Simulation summary

According to r2SCAN, Li3CmSe3 (R-3) has a ΔE_hull of 15 meV/atom, a crystal binding energy relative to isolated atoms of 3.95 eV atom⁻¹, a density ρ of 5.23 g cm⁻³, a total magnetic moment of 0.00 μB per formula unit and an E_form (SOC) of -1.644 eV atom⁻¹.
At the r2SCAN+rVV10 level, C3H10CdNO7P (Cc) shows a ΔE_hull of 112 meV/atom, a crystal binding energy relative to isolated atoms of 4.29 eV atom⁻¹ and a density ρ of 2.64 g cm⁻³.